First-principles data

With r²SCAN, we obtain for calcite CaCO3 (R-3c, #167) a cell volume (hexagonal axes, Z = 6) of 370.3 Å³.
With GGA-PBEsol, we obtain for Al3Ga3S6TeSe2 (Cm, #8) a cell volume (Z = 2) of 691.7 Å³.
Calculations on Cu2SiSe3 (Cc) with PET-OMat-S (machine-learned potential) yield a cell volume (24 atoms) of 510.8 Å³.
Calculations on PtTe2 (C2/m, #12) with PBE+D3(BJ) yield a cell volume of 144.7 Å³ and a number of formula units Z of 2.